hexagonal BaBr2, (10-10) face, t_film = 14.6 Å by GW (G0W0 from r²SCAN) -> calculated Eg 6.5 eV
monoclinic CrNa2F4 (P2_1/c, no. 14) by r²SCAN+U -> calculated Eg 2.4 eV